[r2SCAN+rVV10] Ba2 O6 Pb1 U1 (R-3): total magnetic moment = 0.00 μB/formula unit
[HSE06] fergusonite YNbO4: magnetic moment = 0.00 μB/formula unit
[r2SCAN+rVV10] Li1 Se3 Sn2 (C2/c): net magnetic moment per f.u. = 0.00 Bohr magnetons
[PBE] B2 Fe3 Ta1 (P6/mmm): total magnetic moment = 0.85 μB/formula unit
[r2SCAN] Ca1 Ge2 Re2 (I4/mmm): total magnetic moment = 0.00 μB per formula unit
[r2SCAN] As1 Mn1 (P4/nmm): total spin moment = 0.00 μB/formula unit
[r2SCAN+U] Li1 O16 V8 (P1): net magnetic moment = 9.0 μB/formula unit
[r2SCAN+rVV10] Bi1 Fe1 In2 O6 (R3) (remark: not the ground state): magnetic moment = 5.0 μB/formula unit
[PBEsol] Mg1 Si5 (P31m): magnetic moment = 0.00 μB/formula unit
[BEEF-vdW] SmNi2B2C (I4/mmm) (remark: other calculations of this phase find no net moment): total magnetic moment per formula unit = 5.58 μB
[r2SCAN+rVV10] Au1 Bi1 Ca2 (P2_1/m): total magnetic moment = 0.00 μB per formula unit
[HSE06] MnMoO4 (C2/c) (remark: not the ground state): net moment = 5.00 μB/formula unit